DFT results

formula  space group  system  functional  remark  result
AsNO  P3_2  -  DFT (PBEsol)  -  lowest q = 0 optical phonon frequency ν_opt (minus sign if imaginary) 130.9 1/cm; orientationally averaged electronic relative permittivity εr,∞ 4.621; long-wavelength refractive index n∞ averaged over polarisation directions 2.150; birefringence (ne − no) 0.078
WPdCu  Cmcm  -  PET-OMat-S (machine-learned potential)  -  lowest q = 0 optical phonon frequency ν_opt (minus sign if imaginary) 67.79 1/cm
LiScAuAl  F-43m  -  HSE12s  -  lowest q = 0 optical phonon frequency ν_opt (minus sign if imaginary) 175.2 1/cm
AuCu4Sn  F-43m  -  DFT (PBEsol)  -  lowest q = 0 optical phonon frequency ν_opt (minus sign if imaginary) 48.64 1/cm; e-ph coupling constant 0.484; electron MFP at 300 K 8.258 nm
SnB2TiS6  R-3  +1% biaxial (0001) strain at constant perpendicular cell length  DFT (LDA)  -  lowest q = 0 optical phonon frequency ν_opt (minus sign if imaginary) 56.39 1/cm
In3SbSe2  I4/mmm  uniaxially strained by +2.4% along [110]  DFT (r2SCAN)  -  lowest q = 0 optical phonon frequency ν_opt (minus sign if imaginary) -38.86 1/cm
Ag2GaBSSe3  P1  under biaxial strain of -1% in the (001) plane  DFT (r2SCAN)  -  lowest q = 0 optical phonon frequency ν_opt (minus sign if imaginary) 31.43 1/cm; orientationally averaged electronic relative permittivity εr,∞ 7.660; long-wavelength refractive index n∞ averaged over polarisation directions 2.768
InGaZnO4  Imma  -  DFT (r2SCAN)  -  lowest q = 0 optical phonon frequency ν_opt (minus sign if imaginary) 91.42 1/cm; isotropic average of the lattice thermal conductivity tensor at 300 K 13.94 W m⁻¹ K⁻¹; mean phonon thermal conductivity κph at 300 K, excluding phonon-isotope scattering 14.06 W m⁻¹ K⁻¹
MgScNO  P4/mmm  at a pressure of 5 GPa  DFT (PBEsol)  -  lowest q = 0 optical phonon frequency ν_opt (minus sign if imaginary) 255.8 1/cm; isotropic average of the lattice thermal conductivity tensor at 300 K 32.45 W m⁻¹ K⁻¹; κL perpendicular to c at 300 K 33.17 W m⁻¹ K⁻¹; lattice thermal conductivity κL along c at 300 K 31.01 W m⁻¹ K⁻¹; mean phonon thermal conductivity κph at 300 K, excluding phonon-isotope scattering 33.69 W m⁻¹ K⁻¹
Mn2AlGe  I4mm  +2% uniaxial strain along [110], other dimensions held  DFT (PBEsol)  -  lowest q = 0 optical phonon frequency ν_opt (minus sign if imaginary) 106.3 1/cm
Tl3In2Cl2Br3  Cm  +2.4% biaxial strain in the (001) plane, other dimensions held  DFT (PBEsol)  -  lowest q = 0 optical phonon frequency ν_opt (minus sign if imaginary) 22.70 1/cm
ordered W0.375Mo0.625  C2  -  EAM (force field)  -  lowest q = 0 optical phonon frequency ν_opt (minus sign if imaginary) 132.9 1/cm
YGaH6  R-3m  under biaxial strain of +1% in the (0001) plane  DFT (r2SCAN)  -  lowest q = 0 optical phonon frequency ν_opt (minus sign if imaginary) -515.0 1/cm
ordered HgS0.375Se0.125Te0.5  P3m1  -  DFT (PBEsol)  -  lowest q = 0 optical phonon frequency ν_opt (minus sign if imaginary) 11.37 1/cm
WAs2  C2/m  +2% uniaxial strain along [010]  PET-OMat-S (machine-learned potential)  -  lowest q = 0 optical phonon frequency ν_opt (minus sign if imaginary) 121.1 1/cm
MnPt3Cu  Cmcm  -  DFT (PBEsol)  not the ground state  lowest q = 0 optical phonon frequency ν_opt (minus sign if imaginary) 68.22 1/cm
Ru  R-3m  -  DFT (PBEsol)  -  lowest q = 0 optical phonon frequency ν_opt (minus sign if imaginary) 134.6 1/cm
KGaTe2  I-42d  -  DFT (PBEsol)  -  lowest q = 0 optical phonon frequency ν_opt (minus sign if imaginary) 29.67 1/cm
RbNaTeCl6  P312  -  DFT (PBEsol)  -  lowest q = 0 optical phonon frequency ν_opt (minus sign if imaginary) 17.51 1/cm; orientationally averaged electronic relative permittivity εr,∞ 2.901; long-wavelength refractive index n∞ averaged over polarisation directions 1.703; birefringence (ne − no) -0.065
Ti3N  R-3c  -  DFT (PBEsol)  -  lowest q = 0 optical phonon frequency ν_opt (minus sign if imaginary) 154.7 1/cm
Zr3AuZn2  P4/mmm  -  MACE-MPA-0 (machine-learned potential)  -  lowest q = 0 optical phonon frequency ν_opt (minus sign if imaginary) 63.87 1/cm
ordered Ge0.75Sn0.25Se0.25Te0.75  P4/mmm  -  DFT (PBEsol)  -  lowest q = 0 optical phonon frequency ν_opt (minus sign if imaginary) -101.7 1/cm
BaCdBO3F  P-6  -  r2SCAN+D3(BJ)-ATM  -  lowest q = 0 optical phonon frequency ν_opt (minus sign if imaginary) 82.75 1/cm; orientationally averaged electronic relative permittivity εr,∞ 2.995; long-wavelength refractive index n∞ averaged over polarisation directions 1.731; birefringence (ne − no) -0.058
VWTi2Si4  Pmm2  -  DFT (PBEsol)  -  lowest q = 0 optical phonon frequency ν_opt (minus sign if imaginary) 115.2 1/cm; e-ph coupling constant 0.590; electron MFP at 300 K 6.914 nm